Computed values

1. ScGa2AlN4 [P-42m], -2.4% biaxial strain in the (100) plane: DFT-r2SCAN c-axis lattice parameter 4.416 Å, crystal density 4.760 g/cc, mean nearest-neighbour (NN) spacing 1.929 Å, minimum first-shell distance around Al 1.892 Å, distance from aluminum to the furthest atom in its first coordination sphere 1.892 Å, perpendicular strain ε⊥ along the (100) normal 2.724 %
2. amorphous SiCN (atomic ratio Si:C:N = 36:29:35, 2.756 g/cm3): r²SCAN+rVV10 (remark: a learned potential made the glass; this method failed its lab check; its conductivities tend to be low) κ at 300 K in the Allen-Feldman model 1.32 W/m-K, thermal diffusivity a (T = 300 K) 0.656 mm²/s
3. LaPd5Au2 [I4/mmm]: DFT-r2SCAN reflectance (λ = 450 nm) 51 %, reflectance (λ = 550 nm) 55 %, reflectance (λ = 633 nm) 58 %, reflectance (λ = 650 nm) 58 %
4. Sc2AgMg [Cmcm]: WC near-Fermi-level density of states (DOS, window half-width ≈ 0.2 eV) 0.962 states/eV per atom
5. BaRhZn3 [Imma]: r²SCAN+rVV10 E_f -0.37 eV/atom
6. RbTlPuCl6 [P-31c]: r²SCAN+rVV10 energy above hull (E_hull) 48 meV atom⁻¹, cohesive energy 3.62 eV/atom, crystal density 4.11 g/cc, SOC-corrected formation energy -1.975 eV/atom
7. HfSnSe2Te2 (010) surface [C2/m], film thickness 7.7 Å: DFT-PBEsol surface IP 5.25 eV
8. Y2Ge [P31m], neutral Y vacancy (VY) (12-fold site), cell size N_atoms = 27: OFR2 near-Fermi-level density of states (DOS, window half-width ≈ 0.4 eV) 1.090 states/eV per atom
9. Y2Co14B [P4_2/mnm]: DFT-r2SCAN Y 4d projected DOS at the Fermi level (states/eV per Y atom) 0.44, Co 3d projected DOS at the Fermi level (states/eV per Co atom) 0.83, B 2p projected DOS at the Fermi level (states/eV per B atom) 0.26
10. Mg5SeS4 [I4/mmm]: r²SCAN with HSE06 band edges p-type Fermi-level pinning energy relative to the valence band maximum 0.26 eV, n-type doping limit below the CBM 0.10 eV
11. Na3PdAs3 [C2/m]: DFT-r2SCAN Drude plasma frequency 2.88 eV, r.m.s. Fermi speed 4.70 ×10⁵ m/s, ρ0λ product 28.8 ×10⁻¹⁶ Ω m², minimum plasma energy ħω_p 2.17 eV, largest intraband plasma frequency 3.70 eV, ρ0λ along the best axis 18.5 ×10⁻¹⁶ Ω m²
12. CuGeP2 [I-42d]: DFT-PBEsol E_f -0.06 eV/atom